[DFT-r2SCAN] anhydrous carnotite (KO6UV): 3d-projected electron count per V site in the occupied bands = 2.9, centre of gravity of the occupied V 3d states with respect to the top of the valence band = -3.34 eV, 2p-projected electron count per O site in the occupied bands = 4.6, centre of gravity of the occupied O 2p states with respect to the top of the valence band = -2.27 eV
[DFT-r2SCAN] chromium manganese boride Cr2MnB2 in P4/mbm, #127: 3d-projected electron count per Cr site in the occupied bands = 5.2, E_F-referenced center of mass of the occupied Cr 3d partial DOS = -2.67 eV, 3d-projected electron count per Mn site in the occupied bands = 5.6, E_F-referenced center of mass of the occupied Mn 3d partial DOS = -2.82 eV, 2p-projected electron count per B site in the occupied bands = 2.6, E_F-referenced center of mass of the occupied B 2p partial DOS = -4.67 eV
[DFT-r2SCAN] LaAu4In5 in C2/m: 5d-projected electron count per La site in the occupied bands = 2.0, E_F-referenced center of mass of the occupied La 5d partial DOS = -2.62 eV, 4f-projected electron count per La site in the occupied bands = 0.2, E_F-referenced center of mass of the occupied La 4f partial DOS = -2.03 eV, 5d-projected electron count per Au site in the occupied bands = 9.6, E_F-referenced center of mass of the occupied Au 5d partial DOS = -4.93 eV
[r²SCAN+rVV10] C3H16Cd2N2O14S3 in P-1, #2: 2p-projected electron count per C site in the occupied bands = 3.0, centre of gravity of the occupied C 2p states with respect to the top of the valence band = -4.48 eV, 3p-projected electron count per S site in the occupied bands = 1.2, centre of gravity of the occupied S 3p states with respect to the top of the valence band = -5.83 eV, 2p-projected electron count per O site in the occupied bands = 5.0, centre of gravity of the occupied O 2p states with respect to the top of the valence band = -2.81 eV
[DFT-r2SCAN] NO2SiY in Cmcm, #63: 4d-projected electron count per Y site in the occupied bands = 1.1, centre of gravity of the occupied Y 4d states with respect to the top of the valence band = -3.05 eV, 3p-projected electron count per Si site in the occupied bands = 1.0, centre of gravity of the occupied Si 3p states with respect to the top of the valence band = -4.39 eV, 2p-projected electron count per O site in the occupied bands = 5.0, centre of gravity of the occupied O 2p states with respect to the top of the valence band = -3.11 eV
[DFT-r2SCAN] ZrCoSi3 in Cmmm: 4d-projected electron count per Zr site in the occupied bands = 3.2, E_F-referenced center of mass of the occupied Zr 4d partial DOS = -2.75 eV, 3d-projected electron count per Co site in the occupied bands = 8.1, E_F-referenced center of mass of the occupied Co 3d partial DOS = -2.27 eV, 3p-projected electron count per Si site in the occupied bands = 2.8, E_F-referenced center of mass of the occupied Si 3p partial DOS = -4.22 eV
[DFT-r2SCAN] Ca4TlPbN2 in Amm2: 6s-projected electron count per Tl site in the occupied bands = 1.6, E_F-referenced center of mass of the occupied Tl 6s partial DOS = -6.36 eV, 6p-projected electron count per Tl site in the occupied bands = 2.2, E_F-referenced center of mass of the occupied Tl 6p partial DOS = -1.95 eV, 6s-projected electron count per Pb site in the occupied bands = 1.7, E_F-referenced center of mass of the occupied Pb 6s partial DOS = -8.47 eV
[DFT-r2SCAN] titanium rhodium germanide TiRh3Ge2 in P63/mmc, #194: 4p-projected electron count per Ge site in the occupied bands = 2.8, E_F-referenced center of mass of the occupied Ge 4p partial DOS = -4.39 eV
[DFT-r2SCAN] La-Ag-Sn compound La4Ag3Sn in I4/mmm, #139: 5s-projected electron count per Sn site in the occupied bands = 1.4, E_F-referenced center of mass of the occupied Sn 5s partial DOS = -7.27 eV, 5p-projected electron count per Sn site in the occupied bands = 2.9, E_F-referenced center of mass of the occupied Sn 5p partial DOS = -1.78 eV
[DFT-r2SCAN] Ba-Mg-In compound BaMg2In3 in P63/mmc, #194: 5p-projected electron count per Ba site in the occupied bands = 6.0, E_F-referenced center of mass of the occupied Ba 5p partial DOS = -13.92 eV, 5s-projected electron count per In site in the occupied bands = 1.6, E_F-referenced center of mass of the occupied In 5s partial DOS = -5.15 eV, 5p-projected electron count per In site in the occupied bands = 2.7, E_F-referenced center of mass of the occupied In 5p partial DOS = -2.18 eV
[DFT-r2SCAN] CuAuNb2S4 in P-3m1: 3p-projected electron count per S site in the occupied bands = 4.5, centre of gravity of the occupied S 3p states with respect to the top of the valence band = -4.50 eV
[DFT-r2SCAN] FrLiCm2O4 in Cmcm, #63: Cm 6d orbital occupancy per atom = 1.3, centroid of the occupied Cm 6d PDOS (VBM set to zero) = -2.87 eV, Cm 5f orbital occupancy per atom = 7.1, centroid of the occupied Cm 5f PDOS (VBM set to zero) = -1.14 eV, 2p-projected electron count per O site in the occupied bands = 5.0, centre of gravity of the occupied O 2p states with respect to the top of the valence band = -2.39 eV